DFT results

r²SCAN+U run on Tutton salt K2Co(SO4)2·6H2O finished: EFG tensor eigenvalue Vzz for K = -0.62 ×10²¹ V/m², K quadrupolar asymmetry parameter ηQ = 0.81, absolute value of eQV_zz/h at the potassium nucleus = 0.909 MHz, highest NQR transition frequency for K = 0.502 MHz, EFG tensor eigenvalue Vzz for Co = 10.5 ×10²¹ V/m², Co quadrupolar asymmetry parameter ηQ = 0.44
DFT (r2SCAN) run on Ag2MoI4O14 [C2/c] finished: EFG tensor eigenvalue Vzz for Ag = 6.77 ×10²¹ V/m², Ag quadrupolar asymmetry parameter ηQ = 0.50, EFG tensor eigenvalue Vzz for Mo = -6.58 ×10²¹ V/m², Mo quadrupolar asymmetry parameter ηQ = 0.77, absolute value of eQV_zz/h at the molybdenum nucleus = 3.50 MHz, highest NQR transition frequency for Mo = 0.961 MHz
DFT (r2SCAN) run on ZnGe2P [Pmm2] finished: EFG tensor eigenvalue Vzz for Zn = 7.51 ×10²¹ V/m², Zn quadrupolar asymmetry parameter ηQ = 0.21, absolute value of eQV_zz/h at the zinc nucleus = 22.2 MHz, highest NQR transition frequency for Zn = 6.59 MHz, EFG tensor eigenvalue Vzz for P = -5.31 ×10²¹ V/m², P quadrupolar asymmetry parameter ηQ = 0.41
DFT (r2SCAN) run on Hf4TaZn3 [P4/mmm] finished: EFG tensor eigenvalue Vzz for Ta = 19.1 ×10²¹ V/m², Ta quadrupolar asymmetry parameter ηQ = 0.00, absolute value of eQV_zz/h at the tantalum nucleus = 1462 MHz, highest NQR transition frequency for Ta = 313 MHz
DFT (r2SCAN) run on Ti4SnBiN2 [P-6m2] finished: EFG tensor eigenvalue Vzz for N = -0.42 ×10²¹ V/m², N quadrupolar asymmetry parameter ηQ = 0.00, absolute value of eQV_zz/h at the nitrogen nucleus = 0.208 MHz, highest NQR transition frequency for N = 0.156 MHz
DFT (r2SCAN) run on Mg2Pd5As2 [P4/mmm] finished: EFG tensor eigenvalue Vzz for As = 8.85 ×10²¹ V/m², As quadrupolar asymmetry parameter ηQ = 0.00, absolute value of eQV_zz/h at the arsenic nucleus = 66.5 MHz, highest NQR transition frequency for As = 33.3 MHz
DFT (r2SCAN) run on Pt4AgAu4 [I4/mmm] finished: EFG tensor eigenvalue Vzz for Ag = 1.66 ×10²¹ V/m², Ag quadrupolar asymmetry parameter ηQ = 0.00
DFT (r2SCAN) run on BaSr2Ga2Sn2 [Immm] finished: EFG tensor eigenvalue Vzz for Sn = 9.38 ×10²¹ V/m², Sn quadrupolar asymmetry parameter ηQ = 0.99
DFT (r2SCAN) run on Zr4C2P [Cmcm] finished: EFG tensor eigenvalue Vzz for C = -0.61 ×10²¹ V/m², C quadrupolar asymmetry parameter ηQ = 0.42, EFG tensor eigenvalue Vzz for P = -3.32 ×10²¹ V/m², P quadrupolar asymmetry parameter ηQ = 0.98
DFT (r2SCAN) run on Hf2NiAg3 [P4mm] finished: EFG tensor eigenvalue Vzz for Ni = -1.56 ×10²¹ V/m², Ni quadrupolar asymmetry parameter ηQ = 0.00, absolute value of eQV_zz/h at the nickel nucleus = 6.11 MHz, highest NQR transition frequency for Ni = 3.06 MHz
DFT (r2SCAN) run on Zr2Fe3Al [R-3m] finished: EFG tensor eigenvalue Vzz for Zr = -0.93 ×10²¹ V/m², Zr quadrupolar asymmetry parameter ηQ = 0.00, absolute value of eQV_zz/h at the zirconium nucleus = 3.94 MHz, highest NQR transition frequency for Zr = 1.18 MHz, EFG tensor eigenvalue Vzz for Fe = -5.08 ×10²¹ V/m², Fe quadrupolar asymmetry parameter ηQ = 0.05
DFT (r2SCAN) run on Be2GeSiN4 [I-4] finished: EFG tensor eigenvalue Vzz for N = 3.35 ×10²¹ V/m², N quadrupolar asymmetry parameter ηQ = 0.73, absolute value of eQV_zz/h at the nitrogen nucleus = 1.66 MHz, highest NQR transition frequency for N = 1.55 MHz
r²SCAN+U run on Na2NiCl2F2 [C2/m] finished: EFG tensor eigenvalue Vzz for F = 7.18 ×10²¹ V/m², F quadrupolar asymmetry parameter ηQ = 0.05
DFT (r2SCAN) run on Pt2MnAl [P4/mmm] finished: EFG tensor eigenvalue Vzz for Mn = -3.22 ×10²¹ V/m², Mn quadrupolar asymmetry parameter ηQ = 0.00, absolute value of eQV_zz/h at the manganese nucleus = 25.7 MHz, highest NQR transition frequency for Mn = 7.72 MHz, EFG tensor eigenvalue Vzz for Al = 0.01 ×10²¹ V/m²
DFT (r2SCAN) run on Cu4AuSi [Imma] finished: EFG tensor eigenvalue Vzz for Si = -3.61 ×10²¹ V/m², Si quadrupolar asymmetry parameter ηQ = 0.25
DFT (r2SCAN) run on Tm2O2S [P-3m1] finished: EFG tensor eigenvalue Vzz for O = -1.71 ×10²¹ V/m², O quadrupolar asymmetry parameter ηQ = 0.00, absolute value of eQV_zz/h at the oxygen nucleus = 1.06 MHz, highest NQR transition frequency for O = 0.318 MHz, EFG tensor eigenvalue Vzz for S = 1.87 ×10²¹ V/m², S quadrupolar asymmetry parameter ηQ = 0.00
DFT (r2SCAN) run on La2CuSi3 [Imm2] finished: EFG tensor eigenvalue Vzz for Cu = 4.05 ×10²¹ V/m², Cu quadrupolar asymmetry parameter ηQ = 0.30, absolute value of eQV_zz/h at the copper nucleus = 21.6 MHz, highest NQR transition frequency for Cu = 10.9 MHz
DFT (r2SCAN) run on LaRh2Ge [Cmcm] finished: EFG tensor eigenvalue Vzz for La = -3.02 ×10²¹ V/m², La quadrupolar asymmetry parameter ηQ = 0.99, absolute value of eQV_zz/h at the lanthanum nucleus = 15.0 MHz, highest NQR transition frequency for La = 2.88 MHz, EFG tensor eigenvalue Vzz for Ge = -3.83 ×10²¹ V/m², Ge quadrupolar asymmetry parameter ηQ = 0.00
DFT (r2SCAN) run on Ba3Au3Sn [C2/m] finished: EFG tensor eigenvalue Vzz for Sn = 12.5 ×10²¹ V/m², Sn quadrupolar asymmetry parameter ηQ = 0.95
r²SCAN+rVV10 run on AgHg2InS4 [I-42m] finished: EFG tensor eigenvalue Vzz for S = -5.40 ×10²¹ V/m², S quadrupolar asymmetry parameter ηQ = 0.38, absolute value of eQV_zz/h at the sulfur nucleus = 9.07 MHz, highest NQR transition frequency for S = 4.64 MHz
DFT (r2SCAN) run on gordonite (MgAl2(PO4)2(OH)2·8H2O) finished: EFG tensor eigenvalue Vzz for Mg = -0.43 ×10²¹ V/m², Mg quadrupolar asymmetry parameter ηQ = 0.83, absolute value of eQV_zz/h at the magnesium nucleus = 2.05 MHz, highest NQR transition frequency for Mg = 0.557 MHz, EFG tensor eigenvalue Vzz for P = -1.01 ×10²¹ V/m², P quadrupolar asymmetry parameter ηQ = 0.62
DFT (r2SCAN) run on Zr3RhCu2 [Cmmm] finished: EFG tensor eigenvalue Vzz for Rh = -3.09 ×10²¹ V/m², Rh quadrupolar asymmetry parameter ηQ = 0.79, EFG tensor eigenvalue Vzz for Cu = -0.62 ×10²¹ V/m², Cu quadrupolar asymmetry parameter ηQ = 0.03, absolute value of eQV_zz/h at the copper nucleus = 3.30 MHz, highest NQR transition frequency for Cu = 1.65 MHz
r²SCAN+rVV10 run on C6H7K2NO9S [P-1] finished: EFG tensor eigenvalue Vzz for N = 2.28 ×10²¹ V/m², N quadrupolar asymmetry parameter ηQ = 0.97, absolute value of eQV_zz/h at the nitrogen nucleus = 1.13 MHz, highest NQR transition frequency for N = 1.12 MHz, EFG tensor eigenvalue Vzz for S = 6.82 ×10²¹ V/m², S quadrupolar asymmetry parameter ηQ = 0.08
r²SCAN+rVV10 run on C18H16Cl2 [P-1] finished: EFG tensor eigenvalue Vzz for Cl = 33.2 ×10²¹ V/m², Cl quadrupolar asymmetry parameter ηQ = 0.18, absolute value of eQV_zz/h at the chlorine nucleus = 65.5 MHz, highest NQR transition frequency for Cl = 32.9 MHz